First-principles data

crystal & space group & system & method & remark & result \\
\hline
magnesium manganite & Imma, No. 74 & absolute temperature 600 K & r²SCAN+U & - & lattice thermal conductivity along the a axis 9.6 W/(m K); lattice thermal conductivity along the b axis 7.3 W/(m K); LTC along the c-axis 7.5 W/(m K) \\
AgZn$_{3}$InS$_{5}$ & P1, No. 1 & Zn-on-In antisite, 1a (0.5, 0.74, 0.2), allowed μ$_{i}$ giving the lowest defect ΔH$_{f}$ & r²SCAN with HSE06 band edges & further charges may be stable & E$_{f}$(q = +1, E$_{F}$ = E$_{VBM}$) 0.96 eV; E$_{f}$(q = 0, E$_{F}$ = E$_{VBM}$) 0.95 eV; E$_{f}$(q = -1, E$_{F}$ = E$_{VBM}$) 1.31 eV \\
Ag5HgSbO6 & P-31c & - & r²SCAN & - & average Bader volume of Ag 18.1 Å3; average Bader volume of Hg 17.8 Å3; average Bader volume of Sb 9.2 Å3; average Bader volume of O 11.8 Å3 \\
La$_{3}$Ni$_{2}$Al$_{2}$ & Pbcm, No. 57 & - & r²SCAN & - & plasma energy 1.80 eV; RMS Fermi velocity 1.92 ×10⁵ m/s; product of resistivity and mean free path 31.2 ×10⁻¹⁶ Ω m²; lowest plasma frequency ω$_{p}$ 1.63 eV; largest intraband plasma frequency 1.93 eV; resistivity × MFP along the best axis 27.5 ×10⁻¹⁶ Ω m² \\
Y$_{2}$Co$_{2}$RhSi & C2/m, No. 12 & - & PBEsol & - & electronic DOS in a window of about ±0.2 eV centered on the Fermi energy 0.810 states/eV per atom; Hill-averaged shear modulus G$_{H}$ 55.38 GPa; aggregate Young's modulus Y (VRH) 147.8 GPa; ν (Hill average) 0.334; isotropic aggregate V$_{P}$ 5.391 km s⁻¹; polycrystalline transverse sound velocity 2.692 km s⁻¹ \\
sodium orthoplumbate & P-1, No. 2 & H at an interstitial site, at the defect's most favorable μ limit & r²SCAN with HSE06 band edges & - & E$_{f}$(q = +1, E$_{F}$ = E$_{VBM}$) -1.24 eV \\
InGaAlTe$_{3}$ & Cm, No. 8 & +1.6% (001) biaxial strain & rev-vdW-DF2 & - & hole conductivity effective mass (directional harmonic mean) 0.585 m0; strain energy 2.642 meV atom⁻¹; direction-averaged in-plane stress σ$_{ip}$ (positive for tension) 0.807 GPa \\
VW$_{2}$Mo$_{3}$ & Cmmm, No. 65 & - & r²SCAN & - & bare Drude plasma energy 7.04 eV; lowest of the three principal unscreened plasma energies 6.87 eV; lowest plasmon energy 10.91 eV; Q$_{LSP}$ (−ε′/ε″) at 633 nm 0.04; fraction of incident sunlight absorbed by an opaque specimen 36 %; luminous transmittance of a 10 nm thick film 17 % \\
ordered W$_{0.5}$Mo$_{0.5}$Si$_{0.5}$Ge$_{1.5}$ & Cm, No. 8 & -1% uniaxial strain parallel to [100] & HSEsol & - & calculated band gap 0.00 eV \\
strontium orthoborate & R-3c, No. 167 & absolute temperature 300 K & r²SCAN & - & median v$_{g}$ of heat-carrying phonons 2.0 km s⁻¹ \\
K$_{2}$CuAuI$_{6}$ & I4/mmm, No. 139 & - & CAM-B3LYP & - & calculated minimum direct band gap 3.655 eV \\
La$_{3}$IrIn$_{2}$ & Cmmm, No. 65 & - & r²SCAN & - & 5d orbital population per La atom (occupied states) 2.1; centroid of the occupied La 5d PDOS (E$_{F}$ = 0) -2.07 eV; 4f orbital population per La atom (occupied states) 0.2; centroid of the occupied La 4f PDOS (E$_{F}$ = 0) -1.76 eV; 5d orbital population per Ir atom (occupied states) 7.9; centroid of the occupied Ir 5d PDOS (E$_{F}$ = 0) -2.86 eV \\
C12H20AuF6N4Sb & P-1 & - & r²SCAN+rVV10 & - & formation energy relative to the convex hull 200 meV atom⁻¹; crystal binding energy relative to isolated atoms 4.38 eV per atom; ρ$_{calc}$ 2.59 g cm⁻³; ΔH$_{f}$ (incl. SOC) -0.508 eV per atom \\
W$_{2}$MoTe$_{4}$Se$_{2}$ & P3m1, No. 156 & conduction-band electrons & r²SCAN+SOC & The undoped crystal's own electrons and holes change the coefficient by 10 μV/K or more up to 10¹⁸ per cm³ at 300 K, up to 10¹⁹ at 600 K and up to 10²⁰ at 900 K, and the second set's often at heavier doping and lower temperature too. Those values hang on the gap, and on giving electrons and holes the same relaxation time. r2SCAN usually makes a gap too narrow. HSE06 gives these bands a gap of 0.38 eV & thermoelectric power at 600 K and a carrier density of 1e+18 cm⁻³ -110 μV/K; thermoelectric power at 600 K and a carrier density of 1e+19 cm⁻³ -219 μV/K; thermoelectric power at 600 K and a carrier density of 1e+20 cm⁻³ -132 μV/K \\
Sc5Ge2Sb2 & Cmce & - & r²SCAN & - & D(E$_{F}$) 0.76 per eV per atom \\
CuCoP2O7 & P1 & - & r²SCAN+U & - & antiferromagnetic-to-paramagnetic transition temperature 40 K; T$_{MF}$ 56 K; Θ$_{CW}$ -28 K; magnon band width 39 meV; fastest spin-wave speed 5.1 km s⁻¹; velocity of the slowest spin waves 1.6 km s⁻¹ \\